{"formula": "NbZrB4", "sg": "#191", "xc": "r2SCAN", "clean-limit λL (r2SCAN, SOC-corrected where applicable) [nm]": 33, "intrinsic coherence length ξ0 (r²SCAN, SOC-corrected where applicable) [nm]": 2326, "λ⟨ω²⟩ (r2SCAN, with any SOC correction) [meV²]": 1032, "logarithmic average phonon frequency ω_log in r2SCAN, including any spin-orbit correction [meV]": 40.0, "thermodynamic critical field μ₀H_c(T = 0 K) [mT]": 3}